First-principles data

monoclinic La$_2$P$_3$N$_7$ (space group No. 15) by r²SCAN -> vibrational free energy (50 K) 96 meV/atom, vibrational free energy (100 K) 95 meV/atom, vibrational free energy (200 K) 89 meV/atom, vibrational free energy (298 K) 77 meV/atom, vibrational free energy (600 K) 11 meV/atom, vibrational free energy (1000 K) -127 meV/atom
κ-Ga2O3 (space group Pna21), holes by r2SCAN with spin–orbit coupling (remark: The holes are so heavy that they may hop rather than move in bands, which the calculation assumes) -> highest power factor over relaxation time (300 K) 6.9 ×10¹⁰ W/(m K² s), highest power factor over relaxation time (600 K) 7.7 ×10¹⁰ W/(m K² s), highest power factor over relaxation time (900 K) 8.4 ×10¹⁰ W/(m K² s)
trigonal PtAs (space group No. 164) by PET-OMat-S (machine-learned potential) -> elastic constant C44 44.89 GPa, Poisson's ratio (Hill average) 0.385, longitudinal speed of sound in a polycrystal 3.721 km/s, transverse speed of sound in a polycrystal 1.610 km/s, elastic Debye temperature 199.7 K
orthorhombic Co$_4$Sn$_5$ (space group No. 69) by r²SCAN -> density 8.77 g/cm³, energy above competing phases 85 meV/atom, cohesive energy 3.83 eV/atom, states at Fermi level 0.39 per eV per atom
monoclinic CaZnAs(100) (space group No. 12), 9.8 Å film by HISS -> calculated band gap 0.00 eV
cubic NaBaIrH$_6$ (space group No. 216) by r²SCAN -> nearest neighbours (Ir–H) 1.67 Å, nearest neighbours (Ba–H) 2.77 Å, nearest neighbours (Na–H) 2.77 Å
tetragonal MnGaGe (space group No. 129), -3.6% biaxial strain in the (100) plane by PET-OMat-S (machine-learned potential) -> energy relative to the unstrained cell 23.44 meV/atom, mean in-plane stress, positive in tension -7.696 GPa
Ba3Al2HfO8 (space group P-3m1) by r²SCAN -> electrons per atom (filled shells, Ba 5p) 5.9, band centre from the valence band top (filled shells, Ba 5p) -11.01 eV, electrons per atom (filled shells, Al 3p) 0.8, band centre from the valence band top (filled shells, Al 3p) -3.20 eV, electrons per atom (filled shells, Hf 5d) 1.8, band centre from the valence band top (filled shells, Hf 5d) -3.70 eV
monoclinic PbSiSe$_3$ (space group No. 12) by r2SCAN+rVV10 shifted to the HSE06 gap -> calculated onset above band gap 0.70 eV, onset of direct absorption at 10 per μm 3.10 eV, direct absorption at 589 nm 0.00 per μm, efficiency of an ideal solar cell 0.5 μm thick by direct absorption 6.1 %
hexagonal Hf$_3$Sn (space group No. 194) by optB88-vdW -> density of states within about 0.2 eV of the Fermi level 0.782 states/eV per atom
Fm-3m KF(100) on I-42d ZnCN$_2$(110) by r2SCAN+rVV10 -> work of separation 0.33 J/m², shortest distance across 1.97 Å, interface dipole -0.89 eV
R-3m Sr$_3$P$_2$O$_8$(0001) on F-43m GaP(110) by r2SCAN+rVV10 -> work of separation 0.270 J/m², shortest distance across 3.23 Å, interface dipole -0.527 eV
orthorhombic SrCaRh$_2$Zn (space group No. 44) by r²SCAN -> quadrupole coupling size (Zn) 26.4 MHz, highest NQR line (Zn) 7.56 MHz
Ni(HSeO3)2·4H2O (space group C2/c) by r2SCAN+U+rVV10 (remark: elastically unstable) -> elastic constant (C11) 50.3 GPa, elastic constant (C12) 22.4 GPa, elastic constant (C13) 36.0 GPa, elastic constant (C22) 40.3 GPa, elastic constant (C23) 23.3 GPa, elastic constant (C33) 88.1 GPa
orthorhombic LaTc$_2$C$_2$ (space group No. 70) by r²SCAN -> field gradient Vzz (La) -3.63 ×10²¹ V/m², field gradient's asymmetry (La) 0.27, quadrupole coupling size (La) 18.1 MHz, highest NQR line (La) 3.84 MHz, field gradient Vzz (Tc) 10.4 ×10²¹ V/m², field gradient's asymmetry (Tc) 0.42
orthorhombic Cs$_2$HgSn$_3$S$_8$ (space group No. 19) by r2SCAN0 -> formation energy -0.78 eV/atom
SrBi2O4 (space group C2/m), interstitial O, in the growth that favours it most by r2SCAN+rVV10 with HSE06 band edges -> formation energy with Fermi level at valence band top (charge +1) 0.62 eV, formation energy with Fermi level at valence band top (charge 0) 1.25 eV, formation energy with Fermi level at valence band top (charge -1) 3.15 eV, formation energy with Fermi level at valence band top (charge -2) 5.29 eV
tetragonal ScPd$_2$In$_7$ (space group No. 139) by r²SCAN -> states at the Fermi level 0.30 per eV per atom
rhombohedral Sr$_4$P$_2$BrI (space group No. 166) by r2SCAN+SOC -> formation energy -1.80 eV/atom
rhombohedral ScMo$_6$S$_8$ (space group No. 148) by r²SCAN -> wavelength (dip in reflectance) 470 nm, reflectance (dip in reflectance) 40 %
orthorhombic NbCoRu$_2$ (space group No. 38) by r²SCAN -> elastic constant (C44) 70.3 GPa, elastic constant (C55) 88.6 GPa, elastic constant (C66) 106 GPa
anhydrite (CaSO4) (space group Cmcm), (100) surface, ending in O over CaSO2, from the bulk band edges by r²SCAN -> surface electron affinity 1.06 eV
Ca2(C2O4)(O2) (space group C2/m) by r²SCAN -> electronic permittivity by r2SCAN 2.82; vs lab value: Ca2(C2O4)(O2) (calcite, R-3c): electronic permittivity 2.182 (along c, extrapolated from visible refractive index, refractive index dispersion)
CdAl2Te4 (space group P-42m), neutral Al-on-Cd antisite, 28-atom cell, from the pure elements by LDA (remark: doubtful: it includes the strain energy of another functional's geometry) -> formation energy 0.71 eV
cubic ZnBe$_3$Te$_4$ (space group No. 215) by r2SCAN+rVV10 -> shear modulus 37 GPa, Young's modulus 91 GPa
monoclinic Sc$_2$Au$_2$GeSi (space group No. 6) by r²SCAN -> mean Bader basin volume (Sc) 11.1 Å³, mean Bader basin volume (Au) 26.7 Å³, mean Bader basin volume (Ge) 22.7 Å³, mean Bader basin volume (Si) 20.6 Å³
triclinic Cu$_3$Ag (space group No. 2) by r²SCAN -> reflectance (450 nm) 56 %, reflectance (550 nm) 67 %, reflectance (633 nm) 76 %, reflectance (650 nm) 79 %
monoclinic RbGdW$_2$O$_8$ (space group No. 15) by r²SCAN -> vibrational free energy (50 K) 67 meV/atom, vibrational free energy (100 K) 65 meV/atom, vibrational free energy (200 K) 53 meV/atom, vibrational free energy (298 K) 34 meV/atom, vibrational free energy (600 K) -59 meV/atom, vibrational free energy (1000 K) -238 meV/atom
orthorhombic iron disilicide (FeSi$_2$) (space group No. 64) by r2SCAN with spin–orbit coupling (remark: The undoped crystal's own electrons and holes change the coefficient by 10 μV/K or more up to 10¹⁹ per cm³ at 900 K, and the second set's often at heavier doping and lower temperature too. Those values hang on the gap, and on giving electrons and holes the same relaxation time. HSE06 gives these bands a gap of 1.60 eV) -> undoped Seebeck coefficient (600 K) 532 μV/K, undoped Seebeck coefficient (900 K) 254 μV/K
monoclinic silver indium tungsten oxide (AgInW$_2$O$_8$) (space group No. 13), $\mathrm{In_{W}}$ by r2SCAN with HSE06 band edges (remark: further charges may be stable) -> unpaired electrons (charge -1) 2, unpaired electrons (charge -2) 1, unpaired electrons (charge -3) 0.00
orthorhombic AgMgF$_3$ (space group No. 62) by r²SCAN -> mean Bader basin volume (Ag) 17.6 Å³, mean Bader basin volume (Mg) 4.4 Å³, mean Bader basin volume (F) 12.5 Å³
C10H16BrCuN4S2 (space group C2/c) by HSE06 -> calculated least direct gap 4.22 eV, calculated band gap with spin-orbit coupling 4.20 eV